DFT results

Sn₃Rh₄HfLa₂ (P4̄m2, No. 115) by DFT (PBEsol) -> cell volume (10 atoms) 212.2 Å³
Bi₃Sb₂Br₂F₁₃ (Cc, No. 9) by r²SCAN+rVV10 -> cell volume (80 atoms) 1290 Å³
ZnTi₂B₂ (Pmmm, No. 47) by DFT (r2SCAN) -> cell volume (Z = 2) 112.0 Å³, volume per atom 11.20 Å³
AgTi₄ (I4/mmm, No. 139) by optB86b-vdW -> cell volume 168.0 Å³, number of atoms in the cell 10
MnP-type FeP (Pnma, No. 62) by DFT (PBEsol) -> cell volume 88.36 Å³, number of atoms in the cell 8, volume per atom 11.04 Å³
RhMn₄Ta (F4̄3m, No. 216) by hybrid DFT (HSE06) -> cell volume 286.6 Å³, number of atoms in the cell 24
Ga₃PN₂ (I4̄m2, No. 119) by DFT (PBEsol) -> cell volume (Z = 2) 166.9 Å³
GeSSe (P3m1, No. 156) by r²SCAN+D3(BJ) -> cell volume 63.58 Å³, number of formula units Z 1, volume per atom 21.19 Å³
GaLiSeS (I2₁2₁2₁, No. 24) by rev-vdW-DF2 -> cell volume (16 atoms) 350.9 Å³, volume per atom 21.93 Å³
Bi₃Sc₄Se (Cmmm, No. 65) by PET-OMAD-S (machine-learned potential) -> cell volume 392.8 Å³, number of formula units Z 2, volume per atom 24.55 Å³
CuReO4 (I-4) by DFT (PBEsol) -> cell volume (Z = 2) 304.6 Å³
Co₂MnMo (P3m1, No. 156) by DFT (r2SCAN) -> cell volume 150.1 Å³, number of formula units Z 3, volume per atom 12.51 Å³
ilmenite NbLiO₃ by DFT (PBE) -> cell volume (hexagonal axes) 343.4 Å³, number of atoms in the cell 30
AlPdBaSi₂ (I4mm, No. 107) by hybrid DFT (HSE06) -> cell volume 205.9 Å³, number of atoms in the cell 10
LiKTe (Pnma, No. 62) by optPBE-vdW -> cell volume (Z = 4) 352.4 Å³, volume per atom 29.37 Å³
β-TiPt by DFT (PBE) -> cell volume (Z = 1) 32.08 Å³
Co₃ZrGe₂Si₂ (Pm, No. 6) by MACE-MPA-0 (machine-learned potential) -> cell volume 111.3 Å³, number of atoms in the cell 8
SnAuTe₄ (P2/m, No. 10) by r²SCAN+rVV10 -> cell volume 191.9 Å³, number of formula units Z 1, volume per atom 31.99 Å³
AgSe₃ (P4/mmm, No. 123) by DFT-LDA -> cell volume (4 atoms) 82.95 Å³
Na₅Cu₃HAs₄O₁₆ (P1, No. 1) by r²SCAN+U -> cell volume 358.4 Å³, number of formula units Z 1
Al₂AuAgSe₄ (I4̄, No. 82) by HISS -> cell volume (Z = 2) 388.0 Å³, volume per atom 24.25 Å³
Al₆MoNb (P4/mmm, No. 123) by DFT (r2SCAN) -> cell volume 122.5 Å³, number of atoms in the cell 8
Sr2HfTe4 (Pbam) by hybrid DFT (HSE06) -> cell volume 490.1 Å³, number of formula units Z 2
RuNi (P4/mmm, No. 123) by DFT (PBEsol) -> cell volume 23.81 Å³, number of formula units Z 1